Simulation summary

Q: What does PBEsol give for HfZr₃Cu₂ (space group P4mm)?
A: The unit-cell volume is 111.3 Å³, the number of formula units Z is 1 and the volume per atom is 18.54 Å³.

Q: What does r2SCANh give for tetragonal double perovskite Sr₂ZnWO₆?
A: The unit-cell volume is 248.0 Å³ and the number of formula units Z is 2.